Crystal & Symmetry & Functional & Result \\
\hline
CsGeSbI6 & P312 & r2SCAN & volume of the conventional unit cell 456.2 Å³; number of atoms in the cell 9 \\
Bi2Ta4Hf2Na & Pmmm & r2SCAN & cell volume V 214.5 Å³; number of formula units Z 1 \\
In2AlBi3 & P3m1 & PBE & unit cell volume 228.7 Å³; number of atoms in the cell 6 \\
Zn3TeO6 & R-3 & r2SCAN & cell volume V (hexagonal axes, 60 atoms) 672.6 Å³ \\
NbGaO4 & I-4m2 & PBEsol & unit cell volume (12 atoms) 145.9 Å³ \\
ZnCu2SiSeS3 & P1 & r²SCAN+rVV10 & volume of the unit cell 147.5 Å³; number of atoms in the cell 8 \\
Sc2GeO5 & Cmc21 & PBEsol & cell volume (32 atoms) 381.3 Å³ \\
Pd5La2Sb3 & Cmc21 & r2SCAN & unit cell volume (40 atoms) 868.4 Å³ \\
Nb4AsN3 & C2 & r2SCAN & cell volume 202.6 Å³; number of atoms in the cell 16; volume per atom 12.66 Å³ \\
YTlNaCl5 & C2/c & r²SCAN+rVV10 & unit cell volume 947.5 Å³; number of formula units Z 4 \\
Cr8Cu3AgSe16 & R3m & r2SCAN & cell volume V (hexagonal axes, 84 atoms) 1712 Å³; volume per atom 20.38 Å³ \\
Hf2NbZn & P4/mmm & PET-OMAD-S (machine-learned potential) & volume of the conventional unit cell 74.10 Å³; number of formula units Z 1 \\
VSc2CoN4 & P21/c & r2SCAN & unit-cell volume (Z = 4) 317.4 Å³ \\
ordered Ga0.5Al0.5N & P4/mmm & LDA & volume of the conventional unit cell 34.45 Å³; number of atoms in the cell 4 \\
Ag3NdAs & P4/nmm & BEEF-vdW & unit-cell volume 232.6 Å³; number of formula units Z 2 \\
stishovite (SiO2) & P42/mnm & PBE & unit cell volume 48.83 Å³; number of atoms in the cell 6; volume per atom 8.138 Å³ \\
Ti3Zr2HfN6 & C2/m & r2SCAN & unit cell volume (24 atoms) 260.4 Å³ \\
RhCoCs2S4 & Imm2 & r2SCAN & volume of the conventional unit cell (16 atoms) 463.6 Å³ \\
In2Pt5Rh & Pbam & r2SCAN & volume of the unit cell 255.8 Å³; number of formula units Z 2 \\
AlLiO2 & I-42d & r2SCAN & unit cell volume 160.7 Å³; number of atoms in the cell 16 \\
SnV3N & Pm-3m & PET-OMAD-S (machine-learned potential) & unit-cell volume (Z = 1) 62.58 Å³ \\
Ga2ZnAuLa & I-4m2 & PET-OMat-S (machine-learned potential) & conventional cell volume 206.6 Å³; number of atoms in the cell 10 \\
MoHf3Mn2N3 & Cmme & PBEsol & cell volume V 427.7 Å³; number of formula units Z 4 \\
Cd3RhO6 & Ia-3 & r2SCAN & unit-cell volume 1043 Å³; number of formula units Z 8 \\